DFT results

tetragonal Co4ScSi2 (P4_2/mnm)
functional: r²SCAN with spin–orbit coupling
m_orb(Co) for M ∥ c: 0.067 μ_B
orbital moment per Co atom (M ∥ a): 0.054 μ_B

CaRu2Ga2C (P4/mmm)
functional: r2SCAN
nearest-neighbour Ru–C distance: 2.03 Å
NN Ga–Ga separation: 2.48 Å
nearest-neighbour Ca–C distance: 2.80 Å

HfCoGa (P-62m)
functional: r2SCAN
worst-axis ρ_0λ: 25.5 ×10⁻¹⁶ Ω m²
transport spin polarisation: 12 %

tetragonal ClCsLi2Te (I4mm)
functional: r²SCAN+rVV10
hull distance: 50 meV atom⁻¹
atomisation energy per atom: 3.16 eV per atom
crystal density: 3.61 g/cm^3
heat of formation with spin-orbit effects included: -1.590 eV per atom

monoclinic AsHf2Ni (100) (P2_1/m), spin-unpolarized
functional: r2SCAN
E_surf: 1.84 J/m^2

SiGe (Imm2), at 0.5 GPa
functional: PBEsol on HSE06 bands with spin–orbit coupling
remark: doubtful
300 K electron mobility averaged over x, y and z: 4798 cm2/V·s
μ_h (300 K, directional average): 1733 cm2/V·s

orthorhombic O5Sn2Zn (Cmcm), substitutional aluminum on the zinc site, in the growth limit that most favours this defect
functional: r²SCAN with HSE06 band edges
remark: further charges may be stable
defect formation energy at the valence band maximum (q = +1): -2.31 eV

triclinic C16H12N4S2 (P-1)
functional: r²SCAN+rVV10
S 3p orbital occupancy per atom: 4.4
occupied S 3p band centre relative to the VBM: -1.47 eV